formula; space group; theory; result
trigonal CsSrBiBr6; P312; r²SCAN+rVV10; "field gradient Vzz (Br) 20.1 ×10²¹ V/m²; field gradient's asymmetry (Br) 0.28; quadrupole coupling size (Br) 150 MHz; highest NQR line (Br) 75.8 MHz"
monoclinic CaGa2MoO6; C2/c; r²SCAN+U; "field gradient Vzz (Ca) 3.22 ×10²¹ V/m²; field gradient's asymmetry (Ca) 0.68; quadrupole coupling size (Ca) 3.18 MHz; highest NQR line (Ca) 0.648 MHz; field gradient Vzz (Ga) -4.57 ×10²¹ V/m²; field gradient's asymmetry (Ga) 0.80"